Calculated properties

AsK (P2₁2₁2₁, no. 19); r2SCAN+rVV10; bulk modulus divided by modulus of rigidity: 2.13; longitudinal wave speed cL: 3.25 km s⁻¹; speed of sound (transverse waves): 1.75 km s⁻¹; mean sound velocity vm: 1.95 km s⁻¹; TD: 186 K; minimum lattice contribution to the thermal conductivity: 0.38 W m-1 K-1
Ca8RhZn2 (C2/m); r²SCAN; volume-specific absorption cross-section σ_abs/V of a small sphere in H₂O (400–700 nm): 40 μm²/μm³; volume-specific absorption cross-section σ_abs/V of a small sphere in H₂O (700–1350 nm): 7.7 μm²/μm³